r2SCAN meta-GGA run on triclinic CuHg2GaTe2S2 in P1 finished: mean distance from S to its 4 nearest neighbours = 2.459 Å